Computed values

triclinic ordered Si0.375Ge0.625 [P1]
functional: DFT-LDA
unit-cell volume (8 atoms): 156.9 Å³
volume per atom: 19.61 Å³

cubic CsSnBr3 [Pm-3m]
functional: HSEsol
unit-cell volume (Z = 1): 192.2 Å³
volume per atom: 38.45 Å³

hexagonal TiNbAlC [P-6m2]
functional: PET-OMAD-S (machine-learned potential)
unit-cell volume (8 atoms): 111.4 Å³
volume per atom: 13.92 Å³

monoclinic Ra2YbAg5S6 [C2/m]
functional: r2SCAN meta-GGA
unit-cell volume (Z = 2): 668.1 Å³
volume per atom: 23.86 Å³

Na2PtH4 [I4/mmm]
functional: MACE-MPA-0 (machine-learned potential)
unit-cell volume (Z = 2): 188.3 Å³
volume per atom: 13.45 Å³

tetragonal NaSbS2 [P4/mmm]
functional: WC
unit-cell volume: 84.34 Å³
number of atoms in the cell: 4

monoclinic ZnSiPAs [Cc]
functional: MACE-MPA-0 (machine-learned potential)
unit-cell volume (16 atoms): 333.0 Å³

In2Ga3BP6 [Pmm2]
functional: GFN1-xTB (tight binding)
unit-cell volume: 259.5 Å³
number of formula units Z: 1
volume per atom: 21.63 Å³

Sr4GeS5 [I4/m]
functional: r2SCAN meta-GGA
unit-cell volume (Z = 2): 525.1 Å³

BaIn3Sn2 [C2/m]
functional: r2SCAN meta-GGA
unit-cell volume (24 atoms): 747.1 Å³

rhombohedral Pb5STe4 [R-3m]
functional: GFN1-xTB (tight binding)
unit-cell volume (hexagonal axes): 856.9 Å³
number of formula units Z: 3

monoclinic In2AlGaPAs3 [Cm]
functional: SCAN+rVV10
unit-cell volume: 392.2 Å³
number of formula units Z: 2

Cu2AuSn [Fm-3m]
functional: DFT (PBE)
unit-cell volume (16 atoms): 262.4 Å³

tetragonal Ag2PbHg2O4 [P4/nbm]
functional: r2SCAN+rVV10
unit-cell volume (Z = 2): 304.2 Å³

hexagonal TaGeC2 [P63mc]
functional: MACE-MPA-0 (machine-learned potential)
remark: doubtful: it relaxed to a cell whose proportions differ from the given one's by over 8%
unit-cell volume (Z = 2): 105.8 Å³

rhombohedral Nb3VWC5 [R3m]
functional: r2SCAN meta-GGA
unit-cell volume (hexagonal axes): 318.9 Å³
number of formula units Z: 3

hexagonal Hf3RhPd2Al3 [P-62m]
functional: r2SCAN+D3(BJ)-ATM
unit-cell volume (9 atoms): 153.3 Å³
volume per atom: 17.04 Å³

cubic HfZrMoRh [F-43m]
functional: PET-OMat-S (machine-learned potential)
unit-cell volume: 285.1 Å³
number of atoms in the cell: 16
volume per atom: 17.82 Å³

rock salt LiBr
functional: DFT (PBE)
unit-cell volume: 167.3 Å³
number of formula units Z: 4
volume per atom: 20.91 Å³

orthorhombic Rh2Si [Pnma]
functional: DFT (PBE)
unit-cell volume (12 atoms): 160.9 Å³
volume per atom: 13.41 Å³

MoCr8 [I4/mmm]
functional: r2SCAN meta-GGA
unit-cell volume: 211.8 Å³
number of atoms in the cell: 18

NiAs-type VP [P63/mmc]
functional: DFT (PBEsol)
unit-cell volume (4 atoms): 51.99 Å³

trigonal Hg3SSe2 [P3m1]
functional: HSE06 hybrid DFT
unit-cell volume (Z = 2): 341.1 Å³

LaMn2Ge2 [I4/mmm]
functional: DFT (PBEsol)
unit-cell volume: 174.8 Å³
number of formula units Z: 2